Calculated properties

At the r²SCAN+U level, F$_{8}$Ni$_{2}$Sr in C2, No. 5 shows a Ni quadrupolar coupling constant C$_{Q}$ (absolute value) of 24.4 MHz and a highest zero-field quadrupole resonance frequency of the Ni nuclei of 12.7 MHz.
According to DFT-r2SCAN, LiCaSnN in I4mm has a bare conduction-electron plasma energy E$_{p}$ of 4.94 eV, a lowest of the three principal unscreened plasma energies of 2.02 eV, a lowest plasmon energy of 2.36 eV, a width of the transparency window above the plasmon of 0.00 eV, a −Re(ε)/Im(ε) at a wavelength of 633 nm of 0.09 and a solar absorptance α$_{s}$ (opaque) of 46 %.
At the DFT-r2SCAN level, AsC$_{4}$Ti$_{6}$ in Cmcm, No. 63 shows a Bader partial charge averaged over Ti sites of 1.57 e, a Bader partial charge averaged over C sites of -1.95 e and a Bader partial charge averaged over As sites of -1.60 e.
At the SOGGA level, Al$_{2}$As$_{2}$InN in Imm2, No. 44 ((100) plane strained biaxially by -0.75%) shows an average volume per atom of 19.3 Å3/atom.
At the DFT-r2SCAN level, Sc2AgIn5 in Pbam shows a Sc 3d electron count per atom (filled states) of 2.0, a Sc 3d-band center vs. E$_{F}$ (occupied states) of -1.59 eV, an Ag 4d electron count per atom (filled states) of 9.8, an Ag 4d-band center vs. E$_{F}$ (occupied states) of -5.16 eV, an In 5s electron count per atom (filled states) of 1.1 and an In 5s-band center vs. E$_{F}$ (occupied states) of -5.71 eV.
According to HSE06+BSE, BrF$_{2}$Rb in P6$_{3}$/mmc, No. 194 ([0001]–[1-100] shear strain: +0.75%) has a binding energy of the lowest zero-momentum exciton of 3.673 eV and an E$_{X}$ (lowest bright state) of 3.072 eV.
At the r²SCAN+rVV10 level, Pm-3m ZrRh3(110) on I-42d MgGeP2(110) (remark: this method failed a lab check: work of separation) shows a separation work of 3.70 J/m2.
According to DFT-r2SCAN, Tb2Er2Fe2NiCuC4 in P-4m2 (remark: not an altermagnet) has a current spin polarization along the optimal direction of 0.00 %, a maximal altermagnetic spin-splitting energy of 0.00 eV and an average altermagnetic spin splitting of 0.000 eV.
According to DFT-r2SCAN, the (112) surface of Ni12CuGe3 in P4/mmm has a specific surface energy of 2.02 J/m2.
At the r²SCAN+SOC level, CuHf$_{4}$Mn$_{3}$ in Pmmm, No. 47 shows a spin magnetisation of 0.50 T.
According to PBEsol+D3(BJ)-ATM, FH$_{2}$MgRb in P4/mmm, No. 123 has an average volume per atom of 13.0 Å3/atom.
At the r²SCAN+rVV10 level, CrTe$_{8}$Ti$_{3}$ in R-3m, No. 166 shows an exfoliation energy of 21.8 meV/Å^2.